Simulation summary

With PET-OMAD-S (machine-learned potential), we obtain for a Zn-for-Ga substitution in Ga2 Sc2 Zr1 (space group P4/mbm, #127) (substitution level 1/12) a substitutional energy of 0.75 eV.

Calculations on Zn substituting for Ni (4-fold site) in Sr2PtNi3Ge4 (space group C222) (1 in 9) with hybrid DFT (HSE06) yield a substitutional energy of 0.11 eV.

With DFT (r2SCAN), we obtain for a Ru-for-Sc substitution in wolframite-type ScNbO₄ (substitution level 1/4) a substitutional energy of 7.97 eV.

Calculations on a Zn-for-Cu substitution (next to 8 Al and 4 Cu) in Ag1 Al4 Cu2 (space group I4mm, #107) (substitution level 1/10) with optPBE-vdW (remark: doubtful: it includes the strain energy of another functional's geometry) yield a substitutional energy of 0.36 eV.

With DFT-PBEsol, we obtain for Hf substituting for Sc (site 3 of 3) in Sc5AlN6 (space group P-3m1) (1 in 20) (remark: doubtful) a substitutional energy of -0.62 eV.

Calculations on a Pb-for-Al substitution in low-cristobalite AlPO₄ (substitution level 1/4) with DFT (r2SCAN) (remark: doubtful) yield a substitutional energy of 7.03 eV.

With r2SCAN+rVV10, we obtain for a Cd-for-Bi substitution in Al1 Bi2 O6 Sc1 (space group P2₁/c, #14) (substitution level 1/8) (remark: doubtful: it includes the strain energy of another functional's geometry) a substitutional energy of 0.97 eV.

Calculations on Mg substituting for Au in BaLaAuTe3 (space group Cmcm) (1 in 6) with DFT (r2SCAN) yield a substitutional energy of -0.53 eV.

With MACE-MPA-0 (machine-learned potential), we obtain for Y substituting for In (11-fold site) in Pt2In3 (space group P-3m1) (1 in 18) a substitutional energy of -1.30 eV.

Calculations on an Ag-for-Zn substitution in As1 Fr1 Zn1 (space group P6̄m2, #187) (substitution level 1/12) with r2SCAN+rVV10 yield a substitutional energy of 1.07 eV.

Calculations on a Ge-for-Bi substitution (site 2 of 2) in Bi6 La1 Y5 (space group C2/m, #12) (substitution level 1/18) with optB88-vdW (remark: doubtful: it includes the strain energy of another functional's geometry) yield a substitutional energy of 0.56 eV.

With PET-OMat-S (machine-learned potential), we obtain for a Sn-for-Pd substitution in Pd1 Sr1 Te3 Zr1 (space group P2₁/m, #11) (substitution level 1/4) a substitutional energy of 1.49 eV.

Calculations on Al substituting for Si in V3C2Si (space group P63/mmc) (1 in 8) with DFT (LDA) (remark: doubtful: it includes the strain energy of another functional's geometry) yield a substitutional energy of -0.09 eV.

Calculations on a C-for-N substitution (site 3 of 3) in Al2 Ga4 N5 P1 (space group R3, #146) (substitution level 1/10) with DFT-PBEsol yield a substitutional energy of 3.26 eV.

Calculations on Ca substituting for Mg (next to 12 Mg) in Mg7Au (space group Fm-3m) (1 in 56) with rMS-RPBEl (remark: doubtful) yield a substitutional energy of 0.59 eV.

With r2SCAN+rVV10, we obtain for a Sb-for-Te substitution (3-fold site) in Ge2 Se3 Sn2 Te1 (space group Pm, #6) (substitution level 1/4) a substitutional energy of 1.09 eV.